{"compound": "Hf2TaSe6", "space_group": "R-3, No. 148", "system": "biaxially strained by +1.6% in the (0001) plane, cell otherwise fixed", "method": "HSE06+D3(BJ)", "theoretical band gap [eV]": 0.0}
{"compound": "Hf2TiSSe5", "space_group": "P3m1, No. 156", "method": "r²SCAN+D3(BJ)", "theoretical band gap [eV]": 0.2}
{"compound": "Ge2Sb2Te5(0001)/BaGeF6(11-20)", "method": "r²SCAN+rVV10 with HSE06 band edges", "valence offset (film less substrate) [eV]": 6.08, "conduction offset (film less substrate) [eV]": -2.14}
{"compound": "Bi2O2(SeO4)", "space_group": "Ccce, No. 68", "method": "r²SCAN", "strongest Raman line [cm-1]": 819, "strongest Raman line percent of area": 34, "strongest Raman line efficiency [×10⁻⁹ per cm per sr]": 780, "total Raman efficiency [×10⁻⁹ per cm per sr]": 2300, "mean electronic permittivity": 5.10}
{"compound": "spinel CuCrTiS4", "space_group": "Imma, No. 74", "method": "r²SCAN", "nearest neighbours (Cu–S) [Å]": 2.26, "nearest neighbours (Cr–S) [Å]": 2.41, "nearest neighbours (Ti–S) [Å]": 2.43}
{"compound": "Sc2MgRh3", "space_group": "P-3m1, No. 164", "method": "r²SCAN", "nearest neighbours (Sc–Rh) [Å]": 2.70, "nearest neighbours (Mg–Rh) [Å]": 2.73}
{"compound": "Sr2Pd8P", "space_group": "Amm2, No. 38", "method": "r²SCAN", "field gradient Vzz (Sr) [×10²¹ V/m²]": 2.17, "field gradient's asymmetry (Sr)": 0.63, "quadrupole coupling size (Sr) [MHz]": 16.0, "highest NQR line (Sr) [MHz]": 2.58, "field gradient Vzz (P) [×10²¹ V/m²]": -2.48, "field gradient's asymmetry (P)": 1}
{"compound": "SrSc2O4", "space_group": "Cmcm", "method": "r²SCAN", "hole self-trapping energy [eV]": 0.64, "depth of the self-trapped hole's level [eV]": 1.75}
{"compound": "MnNi4", "space_group": "Immm", "method": "r²SCAN", "interband ε2 (0.5 eV)": 27, "interband ε2 (0.75 eV)": 30, "interband ε2 (1 eV)": 32, "interband ε2 (1.25 eV)": 35, "interband ε2 (1.5 eV)": 29, "interband ε2 (2 eV)": 22}
{"compound": "MoPt2S5Te", "space_group": "Cm, No. 8", "method": "PBEsol+DMFT", "theoretical band gap [eV]": 0.3}
{"compound": "EuPt4B", "space_group": "P6/mmm", "method": "r²SCAN", "plasma frequency [eV]": 3.51, "rms Fermi velocity [×10⁵ m/s]": 2.65, "resistivity times mean free path [×10⁻¹⁶ Ω m²]": 15.1, "lowest plasma frequency [eV]": 3.00, "highest plasma frequency [eV]": 4.37, "resistivity times mean free path along best axis [×10⁻¹⁶ Ω m²]": 11.4}
{"compound": "LaZr2Pt2", "space_group": "I4/mmm", "method": "r²SCAN", "interband ε2 (3 eV)": 9.1, "interband ε2 (5 eV)": 12}